First-principles data

With r2SCAN+rVV10, we obtain for BaBi5 in No. 71 a colour parameter L* of 86, an a* value of -1, a CIELAB b* (+ yellow, − blue) of 3 and a CIELAB chroma of 3. Calculations on Hg2Ga2S3Se in R3m with LDA yield a calculated band gap Eg of 0.00 eV. Calculations on Na2Ca2NpO6 in No. 12 with r2SCAN+U yield a μ_0M_s of 0.071 T. With r2SCAN, we obtain for Mn4GeC2As in No. 187 a ρλ along the worst axis of 32.0 ×10⁻¹⁶ Ω m². Calculations on FeRuCu2O8 in No. 82 with PBEsol yield a mean atomic volume of 11.4 Å^3/atom. With r2SCAN, we obtain for MoPd12In3 in No. 123 a density of states at the Fermi level of 0.45 per eV per atom. With HSE06+BSE, we obtain for beta-tridymite SiO2 in P63/mmc (+3.6% shear strain between [1-100] and [0001]) a binding energy E_bind of the lowest momentum-direct exciton of 1.378 eV and a n(589 nm) with excitonic effects of 1.496. Measurements on unstrained SiO2 (tridymite, P63/mmc) find a refractive index of 1.47 (high-temperature form). Measurements on unstrained SiO2 (α-quartz, P3121) find an exciton binding energy of 0.6 eV (single crystal, approximate, absorption edge minus first exciton peak). With strained cells' levels (r2SCAN, without spin-orbit coupling), we obtain for CuAuAl2Te4 in No. 121 (temperature: 600, bands: hse06, carriers: electrons, doping: 19) an electron deformation potential of 6.0 eV. Calculations on interstitial S (S_i) in Sb4Se3S3 in No. 26 with r2SCAN+rVV10 with HSE06 band edges yield a PL band width W(300 K) for electron capture by the +2 state of 0.24 eV. Calculations on Yb5Si3O12S in No. 176 with r2SCAN yield a plasma frequency of 0.68 eV, a square root of the mean-square Fermi velocity of 0.41 ×10⁵ m/s, a product of resistivity and mean free path of 133 ×10⁻¹⁶ Ω m², a smallest principal plasma frequency of 0.12 eV, a maximum plasma frequency of 1.17 eV and a ρ × λ (best axis) of 60.8 ×10⁻¹⁶ Ω m². Calculations on Zr2TiNiPd3As4 in No. 6 with r2SCAN yield a mean Bader basin volume V_Bader of Zr of 13.7 Å³, a mean Bader basin volume V_Bader of Ti of 10.8 Å³, a mean Bader basin volume V_Bader of Ni of 13.0 Å³, a mean Bader basin volume V_Bader of Pd of 17.9 Å³ and a mean Bader basin volume V_Bader of As of 20.8 Å³. Calculations on 4H hexagonal silver (biaxially strained by +2% in the (0001) plane) with optB88-vdW (remark: doubtful) yield a strain energy Es of 7.896 meV per atom. Calculations on CoNi2Bi2S2 in No. 12 with r2SCAN yield a Co spin moment magnitude (with SOC) of 1.28 μB. Calculations on C14H6Br2O2 in No. 2 with r2SCAN+rVV10 shifted to the HSE06 gap yield a RI (long-wavelength limit) of 2.02, an ion-clamped dielectric constant of 4.10, a real refractive index (589 nm) of 2.24, a static electronic birefringence of 0.655, a Δn at 589 nm of 0.915 and a direct optical absorption onset E_onset at 1 μm⁻¹ of 2.21 eV. With PBEsol, we obtain for LaRu2GeSi in I4mm (remark: without LO-TO splitting) a maximum zone-center phonon frequency (no LO-TO splitting) of 391 1/cm. Calculations on Ti3Mg2 in No. 166 ((0001)-plane biaxial strain: -2.4%, cell clamped out of plane) with PBEsol yield a calculated band gap Eg of 0.00 eV. With HSE06 with spin–orbit coupling, we obtain for p-type carriers in SrCaMgAs2 in No. 36 a Seebeck coefficient at 600 K and a carrier concentration of 1e+18 cm⁻³ of 501 μV K⁻¹, a Seebeck coefficient at 600 K and a carrier concentration of 1e+19 cm⁻³ of 307 μV K⁻¹, a Seebeck coefficient at 600 K and a carrier concentration of 1e+20 cm⁻³ of 141 μV K⁻¹ and a Seebeck coefficient at 600 K and a carrier concentration of 1e+21 cm⁻³ of 60 μV K⁻¹. With r2SCAN+rVV10, we obtain for AsPS4 in P-1 an effective mass of electrons at an angle of 9° to the normal of the (100) plane of 2.5 m₀, a conduction-band effective mass at 9° to the b direction of 2.9 m₀ and an effective electron mass in the c direction of 8.6 m₀. With r2SCAN, we obtain for ZrTa14W in Cmmm a mean atoms-in-molecules (AIM) charge on Zr of 0.96 e, a mean atoms-in-molecules (AIM) charge on Ta of 0.01 e and a mean atoms-in-molecules (AIM) charge on W of -1.06 e. With HSE06 with spin–orbit coupling, we obtain for electron transport in Sr3Ga3Ge2TaO14 in No. 150 a largest ratio of power factor to scattering time at 300 K of 2.8 ×10¹⁰ W/(m K² s), a largest ratio of power factor to scattering time at 600 K of 7.5 ×10¹⁰ W/(m K² s) and a largest ratio of power factor to scattering time at 900 K of 13 ×10¹⁰ W/(m K² s). Calculations on manganese(II) thiocyanate in No. 12 with r2SCAN+rVV10 and HSE06 yield a maximum polar-mode LO frequency ωLO of 2202 1/cm. Calculations on SrAu4Cd2 in I4/mmm with r2SCAN yield a density of states at the Fermi level of 0.23 per eV per atom. Calculations on MnPaSi2O8 in I-4m2 with r2SCAN+U yield a mean atomic volume of 11.4 Å^3/atom. With HSE06, we obtain for Zr3N4 in Cmcm a calculated Eg (direct) of 0.94 eV and a calculated band gap including spin-orbit coupling of 0.70 eV. Measurements on Zr3N4 (cubic (c-Zr3N4), I-43d) find a band gap of 1.6 eV. Measurements on Zr3N4 (cubic Th3P4 type, I-43d) find a band gap of 1.6 eV (direct; spectroscopy combined with theory, soft X-ray spectroscopy). With the study of a defect in DD-RSH-CAM (with r2SCAN+rVV10's lattice and size correction), we obtain for the C vacancy (V_C) in GeSi13C14 in No. 25 an EC − ED (DD-RSH-CAM) of 0.46 eV and a DD-RSH-CAM energy separation between the deepest carbon vacancy level and the closer band edge of 0.59 eV. With r2SCAN+rVV10 shifted to the HSE06 gap, we obtain for Rb3HoAc2Te6 in No. 12 (remark: 4f levels left out) a calculated blueshift of the absorption onset from the bandgap of 0.50 eV, a direct optical absorption onset E_onset at 10 μm⁻¹ of 3.03 eV, a 589 nm absorption coefficient due to k-conserving transitions of 0.00 per μm and an ideal PCE at 0.5 μm absorber thickness (direct transitions only) of 5.1 %. Calculations on PdVS2 in R3m with r2SCAN yield an absorption cross section per particle volume (C_abs/V) for a small sphere immersed in water, 400 to 700 nm of 11 μm²/μm³ and an absorption cross section per particle volume (C_abs/V) for a small sphere immersed in water, 700 to 1350 nm of 4.1 μm²/μm³. With r2SCAN, we obtain for Y2Fe2C3 in No. 12 a log-log slope of magnetic moment versus volume of 12.9 and a hydrostatic bulk modulus of 125 GPa. Calculations on Ni2PdO4 in Cmmm with r2SCAN+U yield a mean atomic volume of 10.7 Å^3/atom. With r2SCAN+rVV10, we obtain for Fr4AmO4 in No. 12 a 6d-projected electron count per Am site in the occupied bands of 1.5, a centre of gravity of the occupied Am 6d states with respect to the top of the valence band of -3.38 eV, a 5f-projected electron count per Am site in the occupied bands of 5.9, a centre of gravity of the occupied Am 5f states with respect to the top of the valence band of -1.50 eV, a 2p-projected electron count per O site in the occupied bands of 5.0 and a centre of gravity of the occupied O 2p states with respect to the top of the valence band of -2.64 eV. Calculations on Mn3HgTe4 in No. 6 with LDA (remark: not the ground state) yield a calculated band gap Eg of 0.00 eV. With r2SCAN, we obtain for Sr2ZnSi in P21/m an absorptance averaged over the solar spectrum in the opaque limit of 52 %, a fraction of daylight transmitted by a 10-nm-thick film of 35 %, a width of the hyperbolic frequency range of 0.00 eV and an avg. Im ε_inter for λ from 800 to 2500 nm of 18.